First-principles data

At the PET-MAD-S 1.6 (machine-learned potential) level, 14H-SiC shows a volume of the unit cell of 289.8 Å³ and a number of atoms in the cell of 28.